According to r2SCAN+rVV10, rhombohedral Ba3Nb2O8(0001) with a cubic Ag(111) overlayer has a minimum atom–atom distance between film and substrate of 3.16 Å and an interface dipole potential of 1.48 eV.
At the HSE06 level, a random alloy of Mg2Si0.257Sn0.743 (Fm-3m, No. 225) shows a calculated E_g^SOC of 0.24 eV and a calculated band gap bowing parameter of -0.38 eV.